Calculated properties

r2SCAN run on HfZrSbP in P-3m1 finished: colour CIELAB (L*) = 72, colour CIELAB (a*) = 0.00, colour CIELAB (b*) = 1, colour CIELAB (C*) = 1
r²SCAN+rVV10 run on trigonal Bi2 In1 Te3 in P3̄m1, trigonal finished: density = 7.17 g/cm³, energy above competing phases = 4 meV/atom, cohesive energy = 2.84 eV/atom, states at Fermi level = 0.01 per eV per atom